According to r2SCAN, AuLaN [P4/nmm, tetragonal] has a unit-cell volume (Z = 2) of 110.1 Å³.
At the rVV10 level, CdSe₃Zn₂ [P2₁/m, monoclinic] shows a conventional cell volume (12 atoms) of 290.0 Å³.
According to PBE, B1 columbium carbide has a volume of the conventional unit cell of 90.08 Å³ and a number of formula units Z of 4.
At the PBEsol level, TaMoN2 [Imm2] shows a cell volume V of 82.14 Å³ and a number of formula units Z of 2.